First-principles data

* IrRh5Co8 [C2]: GGA-PBEsol volume of the conventional unit cell (Z = 2) 333.8 Å³
* Sc2O2ClBr [Pmm2, orthorhombic]: HSE06+D3 volume of the conventional unit cell 119.3 Å³, number of formula units Z 1, volume per atom 19.88 Å³
* (H3O)CaF3 [R3c, rhombohedral]: GGA-PBE volume of the conventional unit cell (hexagonal axes, Z = 6) 501.6 Å³
* TlRe3Te4Cl2 [P-1, triclinic]: r²SCAN+rVV10 volume of the conventional unit cell (Z = 2) 543.6 Å³, volume per atom 27.18 Å³
* BaWNF5 [Pmn21, orthorhombic]: HSE volume of the conventional unit cell (16 atoms) 243.5 Å³, volume per atom 15.22 Å³
* CuAl7 [Cmmm]: PET-MAD-S 1.6 (machine-learned potential) volume of the conventional unit cell 242.5 Å³, number of formula units Z 2
* InGaAl2S6 [R3, rhombohedral]: MACE-MPA-0+D3(BJ) (machine-learned potential) volume of the conventional unit cell (hexagonal axes) 551.5 Å³, number of atoms in the cell 30
* Au2AgSn2 [P3m1, trigonal]: RPBE volume of the conventional unit cell (Z = 1) 119.8 Å³